Computed values

According to HSE06+D3, S₈Te₆W₇ (P6̄, no. 174) has a calculated band gap of 1.33 eV.
At the r2SCAN meta-GGA level, a neutral vacant rhodium site (Vac_Rh) in AgRh₂Zn₃ (P4/mmm, no. 123) (24-atom cell) shows a density of states within about 0.4 eV of the Fermi level of 0.287 states/eV per atom.
According to r2SCAN meta-GGA, Au₃CrPd₁₂ (P4/mmm, no. 123) has a mean Bader charge (Cr) of 1.06 e, a mean Bader charge (Pd) of -0.05 e and a mean Bader charge (Au) of -0.16 e.
According to r2SCAN meta-GGA, Sr2MgGa (P4/mmm) has a states at the Fermi level of 0.66 per eV per atom.
At the r2SCAN meta-GGA level, Al₅Pt₃Sr (Cmcm, no. 63) shows an interband ε2 (3 eV) of 8.2 and an interband ε2 (5 eV) of 5.7.
At the r2SCAN meta-GGA level, MnNiSi (P6̄2m, no. 189) shows an electrons per atom (filled shells, Mn 3d) of 5.7, a band centre from the Fermi level (filled shells, Mn 3d) of -2.95 eV, an electrons per atom (filled shells, Ni 3d) of 8.9, a band centre from the Fermi level (filled shells, Ni 3d) of -2.69 eV, an electrons per atom (filled shells, Si 3p) of 3.3 and a band centre from the Fermi level (filled shells, Si 3p) of -4.37 eV.
At the r2SCAN meta-GGA level, BaCo₂Ga₂ (Fddd, no. 70) (remark: The state that began with all its spins parallel has lost its moments, and lies 53 meV per spin above this order in r2SCAN, which is far less than parallel spins do in the model. So its spins don't follow the model, and none of these values can be relied on) shows a mean spins with what they induce (Co) of 0.76 μB.
At the r2SCAN meta-GGA level, Cu₂Sc (I4/mmm, no. 139) shows a highest mode slope of 3.8 cm-1/GPa, a highest mode Gruneisen parameter of 1.61, a least Gruneisen parameter of modes from 50 cm-1 of 1.41 and a bulk modulus of 112 GPa.
At the r2SCAN+rVV10 level, GeSe on PtSe2 shows a binding energy of 20.10 meV/Å², a spacing of 3.206 Å and an interface dipole of -0.146 eV.
At the r2SCAN with the gap of HSE06, with independent particles level, LiN₄TiVZn (Pc, no. 7) (gap: HSE06, wavelength: 248, period: 100, width: 30, height: 135) shows a film's refractive index n at 248 nm of 2.76 and a film's extinction coefficient k at 248 nm of 1.60.
According to r2SCAN+U, FeMgO₄Sc (Imma, no. 74) has a bulk modulus of 173 GPa.
At the r2SCAN meta-GGA level, CMo₂ (I4/mcm, no. 140) shows a volume of 11.7 Å³/atom.